According to r²SCAN, MgPdPtAl (F4̄3m) has a bare intraband plasma frequency ħω_p of 7.86 eV, a lowest plasmon excitation energy of 16.84 eV, a plasmonic FOM (−Re ε/Im ε) at 633 nm of 1.6, an αs (opaque sample) of 25 %, a visible light transmittance of a 10 nm film of 53 % and an absorptive part ε2 of the interband dielectric function averaged from 800 to 2500 nm of 14.